Simulation summary

Formula & Symmetry & System & Theory & Result \\
\hline
RaRu$_2$Xe$_5$F$_{22}$ & Fmmm & - & DFT (r2SCAN) & E$_{hull}$ 0.0 meV/atom; cohesive energy 2.66 eV atom⁻¹; ρ 4.26 g/cm3; heat of formation with spin-orbit effects included -1.559 eV atom⁻¹ \\
CaMoF5 & C2/c & - & hybrid DFT (HSE06) & maximum absolute local magnetic moment on Mo (atomic-sphere integration) 1.71 μ_B \\
MgFe2F6 & Pnnm & - & r2SCAN+U & b-axis hole mass m$_h$,b 23 m0 \\
Ti$_4$AgIn intermetallic & Cmmm & (0 1 0)-oriented surface & DFT (r2SCAN) & specific surface energy 1.6 J m-2 \\
CsNa$_2$Cl$_3$·2H$_2$O & C2/c & - & DFT (r2SCAN) & highest lattice vibrational frequency 3586 cm⁻¹; highest zone-center longitudinal optical phonon frequency 3585 cm⁻¹; phonon band centre 676 cm⁻¹; Debye characteristic temperature from the first moment of the phonon spectrum 1297 K; largest phonon DOS gap 1775 cm⁻¹; zero-point energy (ZPE) 125.7 meV/atom \\
KRbTl2O2 & Cm & - & DFT (PBEsol) & CBM effective mass 0.39 m0 \\
CaPdPb & P-62m & - & DFT (r2SCAN) & DOS at the Fermi level 0.48 per eV per atom \\
Bi$_4$Sb$_2$SeTe$_8$ & Cm & 2D sheet, 2 layers & HSE06+D3(BJ) & computed band gap 0.9 eV \\
sodium silver zinc fluoride (Na$_3$Ag$_3$ZnF$_8$) & R$\bar{3}$m & - & DFT (r2SCAN) & conduction-band density-of-states effective mass 0.60 m0; effective density of states in the conduction band at 300 K 1.2e+19 per cm³; energy offset of the second conduction band from the first 3.97 eV; effective mass (holes) 13 m0; hole density-of-states effective mass 20 m0; valence-band effective DOS at 300 K 2.3e+21 per cm³ \\
Ge/Si0.5Ge0.40625Sn0.09375 on Ge(001) & - & - & HSE06 with spin–orbit coupling & valence band discontinuity ΔE$_v$ (positive if higher in Ge) 0.255 eV; computed band gap E$_g$ of Ge 0.716 eV; computed band gap E$_g$ of Si$_{0.5}$Ge$_{0.40625}$Sn$_{0.09375}$ 0.768 eV \\
lead mercury selenide (Pb$_4$HgSe$_5$) & I4/mmm & - & r2SCAN+rVV10 & computed electronic band gap E$_g$ with SOC included 0.00 eV \\
Sc$_2$GeTe$_4$ & C2/m & - & AFQMC on cohesion (against r2SCAN) & AFQMC correction to E$_{coh}$ 0.00 eV atom⁻¹ \\
SrAu$_5$ intermetallic & F$\bar{4}$3m & - & DFT (r2SCAN) & dip position in the reflection spectrum 500 nm; reflectance at the dip minimum 52 % \\
silver gallium aluminum oxide (Ag$_2$GaAlO$_4$) & P$\bar{3}$m1 & silicon substitutional on gallium & hybrid DFT (HSE06) & (+1/0) CTL above the VBM 2.37 eV; (+1/0) CTL below the CBM 0.06 eV \\
Na2HgMnCl6 & P21/c & - & r2SCAN+U & zz component of the Na electric-field-gradient tensor in its principal axis system 0.50 ×10²¹ V/m²; Na quadrupolar asymmetry parameter η$_Q$ 0.99; unsigned quadrupole coupling constant (QCC) of Na 1.25 MHz; highest NQR transition frequency for Na 0.718 MHz; zz component of the Mn electric-field-gradient tensor in its principal axis system 1.22 ×10²¹ V/m²; Mn quadrupolar asymmetry parameter η$_Q$ 0.85 \\
yttrium scandium selenide (YScSe$_3$) & Imm2 & - & hybrid DFT (HSE06) & computed band gap 1.7 eV \\